| crystal | space group | system | theory | longest Te–neighbour distance in the first coordination sphere [Å] | strain averaged over the two transverse directions [%] |
|---|---|---|---|---|---|
| PbSnTeSe | Pmm2 | -1.5% uniaxial strain along [100] | HSE06 hybrid DFT | 3.302 | 0.541 |